Computed values

PuRh3B2 in No. 191 by DFT-r2SCAN -> states at Fermi level with spin-orbit coupling 0.77 per eV per atom
Sc4SnGeN in Cmcm by DFT-r2SCAN -> states at Fermi level with spin-orbit coupling 0.71 per eV per atom
Mg2Rh4AlSn in No. 123 by DFT-r2SCAN -> states at Fermi level with spin-orbit coupling 0.19 per eV per atom
InIr2Te3 in P-3m1 by r²SCAN+rVV10 -> states at Fermi level with spin-orbit coupling 0.63 per eV per atom
NbV2Au2 in No. 139 by DFT-r2SCAN -> states at Fermi level with spin-orbit coupling 0.61 per eV per atom
SrRhSn2 in No. 63 by DFT-r2SCAN -> states at Fermi level with spin-orbit coupling 0.44 per eV per atom
RbAgCrTe3 in No. 11 by r²SCAN+rVV10 -> states at Fermi level with spin-orbit coupling 0.30 per eV per atom
Ca8Bi3Sb3 in No. 5 by r²SCAN+rVV10 -> states at Fermi level with spin-orbit coupling 0.43 per eV per atom